Simulation summary

At the r²SCAN+rVV10 level, Sr2Pt4InBi3 in P-4m2, no. 115 shows a Vzz(Sr) of -0.66 ×10²¹ V/m², a (Vxx − Vyy)/Vzz at the Sr site of 0.77, a Sr quadrupolar coupling constant CQ (absolute value) of 4.88 MHz, a highest Sr NQR frequency of 0.772 MHz, a Vzz(In) of -3.97 ×10²¹ V/m² and a (Vxx − Vyy)/Vzz at the In site of 0.00.
At the r²SCAN+rVV10 level, ordered Zr0.25Ti0.75Se3 in Cm, no. 8 shows a theoretical bandgap energy of 0.34 eV.
According to r²SCAN+rVV10, La4CoBiSb in Cmcm, no. 63 has an absorptive part of the interband relative permittivity at 0.5 eV of 41, an absorptive part of the interband relative permittivity at 0.75 eV of 24, an absorptive part of the interband relative permittivity at 1 eV of 20, an absorptive part of the interband relative permittivity at 1.25 eV of 15, an absorptive part of the interband relative permittivity at 1.5 eV of 14 and an absorptive part of the interband relative permittivity at 2 eV of 12.
At the DFT (r2SCAN) level, Nb4Zn in Fmmm, no. 69 shows a D(EF) of 0.82 per eV per atom.
At the HSE06 + SOC level, electrons in K3NaP2O6F2 in P-3m1 shows an absolute Seebeck coefficient S(T = 300 K) at doping level N = 1e+18 cm⁻³ of -410 μV/K, an absolute Seebeck coefficient S(T = 300 K) at doping level N = 1e+19 cm⁻³ of -219 μV/K and an absolute Seebeck coefficient S(T = 300 K) at doping level N = 1e+20 cm⁻³ of -71 μV/K.
At the r²SCAN+U level, a Zn3V4(PO4)6(010) slab in P-1, no. 2 (terminated by O (out of VO3) over VO2 (out of VO3) and P, from the bulk band edges) shows a surface electron affinity (EA) of 4.50 eV.
According to DFT (r2SCAN), AgAu4Zn15 in P4/mmm, no. 123 has a mean Bader basin volume V_Bader of Ag of 17.7 Å³, a mean Bader basin volume V_Bader of Au of 20.8 Å³ and a mean Bader basin volume V_Bader of Zn of 13.0 Å³.
According to r²SCAN with HSE06 band edges, a K substitutional on Ba in ordered Ba0.75Sr0.25O in Cmmm, no. 65 (site 2a: 0 0 0) (remark: further charges may be stable) has an acceptor level (−/0) above Ev of 0.20 eV and an acceptor level (−/0) below Ec of 3.20 eV.
According to hybrid DFT (HSE06), a Sn substitutional on S in 2H-tungsten(IV) sulfide in P63/mmc, no. 194 has a luminescence band width at 300 K for capture of an electron by the defect with charge 0 of 0.21 eV.
At the DFT (r2SCAN) level, RhSbO4 in I41md shows a ∂Eg/∂p of 21.2 meV/GPa, a theoretical dE_g/d ln V of -4.74 eV, a theoretical direct band gap deformation potential ∂Eg,dir/∂ln V of -4.86 eV and a bulk modulus under hydrostatic loading of 224 GPa.
At the hybrid DFT (HSE06) level, K2CuMgCl5 in Cmc21 shows a theoretical minimum direct band gap of 3.93 eV and a theoretical band gap with SOC of 3.89 eV.
At the DFT (r2SCAN) level, Co15Ni2Pd in P-31m, no. 162 shows a density of 9.28 g/cm^3, a cohesive energy Ec of 4.65 eV atom⁻¹ and a density of states at the Fermi level of 0.79 per eV per atom.